Q: What does r²SCAN give for Ca6AuGa5 (space group Cmmm)?
A: The C44 is 37.5 GPa, the C55 is 43.3 GPa and the C66 is 9.7 GPa.

Q: What does r2SCAN+rVV10 give for Na3In3Sn5 (space group P-43m)?
A: The volume per atom is 29.1 Å³/atom.

Q: What does HSE06 give for CuHg2GaS4 (space group I-4)?
A: The computed direct band gap is 0.98 eV, the computed band gap in the presence of spin-orbit coupling is 0.97 eV and the computed minimum direct band gap with spin-orbit coupling is 0.97 eV.

Q: What does r2SCAN+U give for LaNiF5 (space group C2/c)?
A: The magnetization M is 0.00 μ_B/atom.

Q: What does r²SCAN give for Ga2Al3O8 (space group C2/m)?
A: The O a-axis RMS displacement at 298 K is 0.072 Å, the b-axis RMS displacement of O at 298 K is 0.066 Å and the rms displacement of O along c at 298 K is 0.067 Å.

Q: What does r²SCAN give for Hf3Be4C5 (space group R-3m)?
A: The resistivity ρ at 300 K is 14.9 micro-ohm cm.

Task: estimate the r²SCAN result for Y11Co4Al9 (space group Cmmm).
Answer: D(EF) 0.50 per eV per atom

Q: What does r²SCAN give for ZrPd4In3 (space group P4/mmm)?
A: The Pd NQCC (absolute value) is 26.5 MHz and the highest Pd NQR frequency is 7.05 MHz.

Q: What does r2SCAN+rVV10 give for C14H16N2O8Zn (space group P-1)?
A: The Zn NQCC (absolute value) is 13.0 MHz and the highest Zn NQR frequency is 3.74 MHz.

Task: estimate the HSE06 result for La2PbTiO6 (space group R3).
Answer: computed maximum bandgap in the neighbourhood of the Fermi energy 3.652 eV and computed gap between the highest occupied and lowest unoccupied levels 3.652 eV

Q: What does r²SCAN give for bismuth manganite (space group Pnma)?
A: The theoretical density is 8.73 g/cm³, the energy relative to competing phases is 47 meV/atom, the cohesive energy is 4.47 eV/atom and the Fermi-level density of states is 0.14 per eV per atom.
Experimentally, BiMnO3 (perovskite) has a density of 8.43 g/cm³ (from unit-cell volume).

Task: estimate the HSE06+D3 result for K2CuNbS4 (space group Fddd).
Answer: computed direct band gap 3.21 eV

Q: What does HSE06 give for uranyl molybdate (space group P21/c)?
A: The 300 K lattice thermal conductivity (LTC) along a from the Peierls–Boltzmann equation using HSE06 is 0.97 W/mK, the HSE06-BTE κl ∥ b at 300 K is 0.44 W/mK, the c-axis κl at T = 300 K obtained by solving the BTE at the HSE06 level is 0.81 W/mK, the mean free path above which phonons carry half of the heat at 300 K (Boltzmann transport, HSE06) is 2.3 nm, the direction-averaged LTC in the isotopically pure limit at 300 K (phonon BTE at the HSE06 level) is 0.72 W/mK and the τ_4ph⁻¹/τ_tot⁻¹ for heat-carrying phonons at T = 300 K (HSE06, Boltzmann equation) is 49.6 %.

Task: estimate the r2SCAN+rVV10 result for KTaOI4 (space group C2).
Answer: in-plane electron effective mass 1.1 m₀, conduction-band density-of-states effective mass 2.1 m₀, effective conduction band density of states (300 K) 7.9e+19 cm^-3, energy of the next conduction band above the lowest one 0.72 eV, mh 0.89 m₀ and effective hole mass in the layer plane 0.64 m₀

Q: What does r²SCAN give for CuNiSn4 (space group R-3m)?
A: The frequency of the lowest Γ-point optical mode (negative values denote imaginary frequencies) is 67.63 cm⁻¹.

Task: estimate the PBEsol result for WMo2 (space group P-1).
Answer: volume per atom 15.5 Å³/atom

Task: estimate the r2SCAN+rVV10 shifted to the HSE06 gap result for C10H12MnN6O2Se2 (space group P21/c).
Answer: refractive index n (λ → ∞) 1.72, high-frequency dielectric constant 2.96, RI at 589 nm 1.75, long-wavelength birefringence 0.074, Δn at 589 nm 0.090 and Abbe's number 28

Task: estimate the r2SCAN+rVV10 with HSE06 band edges result for niobium incorporated on the titanium sublattice (Nb_{Ti}) in Ba2TiS4 (space group Pnma) (remark: further charges may be stable).
Answer: ZPL energy for hole capture by the 0 charge state 2.23 eV, relaxation energy for hole capture in charge state 0 0.50 eV, average phonon energy ⟨ħω⟩ for hole trapping at a defect of charge 0 33 meV, lower-bound estimate of the Huang–Rhys parameter S for hole trapping in charge state 0 15.2, classical energy barrier for hole capture by multiphonon emission at charge 0 1.50 eV and peak emission energy Eem for hole capture at charge 0 (if radiative) 1.73 eV

Task: estimate the r2SCAN+rVV10 result for Rh (111) on top of NaCl (110).
Answer: metal–substrate distance 2.60 Å

Q: What does r²SCAN give for LiCeU2Se4 (space group P2/m)?
A: The size of the spin moment per cerium atom with spin-orbit interaction included is 0.98 Bohr magnetons and the total spin moment (SOC included) is 4.82 μB per formula unit.

Task: estimate the r2SCAN + spin-orbit coupling result for hole carriers in W3Se2S4 (space group P3m1) (remark: The undoped crystal's own electrons and holes change the coefficient by 10 μV/K or more up to 10¹⁹ per cm³ at 900 K, and the second set's often at heavier doping and lower temperature too. Those values hang on the gap, and on giving electrons and holes the same relaxation time. r2SCAN usually makes a gap too narrow. HSE06 gives these bands a gap of 1.06 eV).
Answer: S at carrier concentration 1e+18 cm⁻³ and T = 300 K 440 μV K⁻¹, S at carrier concentration 1e+19 cm⁻³ and T = 300 K 242 μV K⁻¹, S at carrier concentration 1e+20 cm⁻³ and T = 300 K 67 μV K⁻¹ and S at carrier concentration 1e+21 cm⁻³ and T = 300 K 32 μV K⁻¹

Q: What does r²SCAN give for NaYGeO4 (space group Pnma) (temperature: 300 K)?
A: The κph ∥ a is 4.2 W/mK, the lattice contribution to the b-axis thermal conductivity is 6.0 W/mK and the κL along c is 4.9 W/mK.

Q: What does HSE06 give for Si3GeC6 (space group Cm)?
A: The lattice parameter a is 15.62 Å, the cell length b is 3.027 Å, the unit cell dimension c is 4.410 Å, the theoretical density is 3.798 g/cm³, the mean NN distance is 1.731 Å and the cell angle beta (conventional cell) is 106.3 deg.

Q: What does r2SCAN+D3(BJ) give for NiGa2S4 (space group C2/m) (-4.5% biaxial strain in the (001) plane)?
A: The magnetization M is 0.00 μ_B/atom.